DFT (r2SCAN) run on La₄Pt₂In (Pbam, orthorhombic) finished: spin contribution to the total magnetic moment with SOC = 0.88 μB per formula unit
DFT (r2SCAN) run on Sc6NiSn2 (P-62m) finished: spin contribution to the total magnetic moment with SOC = 3.90 μB per formula unit
DFT (r2SCAN) run on WCrB (Pmma) finished: spin contribution to the total magnetic moment with SOC = 0.42 μB per formula unit
r²SCAN+rVV10 run on kagome metal potassium vanadium antimonide finished: spin contribution to the total magnetic moment with SOC = 0.49 μB per formula unit